Compound	Space group	Functional	Calculated excess of the least direct gap over the band gap in GLLB-SC [eV]
Mg5SrSbAs3	P3m1, no. 156	GLLB-SC	0.10